Calculated properties

PdPt3Te8 in C2/m was studied in r2SCAN+rVV10, where its mean Bader charge (Pd) equals -0.17 e, its mean Bader charge (Pt) equals -0.45 e and its mean Bader charge (Te) equals 0.19 e.